- HfPu2Rb3S6 (C2/m): r²SCAN+rVV10 unit cell volume 641.0 Å³, number of formula units Z 2
- ZnAg2SiS4 (I-4): PET-MAD-S 1.6 (machine-learned potential) volume of the unit cell 332.7 Å³, number of formula units Z 2, volume per atom 20.80 Å³
- YbNa3Si2O7 (P63/m): r2SCAN volume of the conventional unit cell (Z = 6) 1037 Å³
- L11 silver antimony telluride: revPBE+D3(BJ) unit-cell volume (hexagonal axes) 322.5 Å³, number of formula units Z 3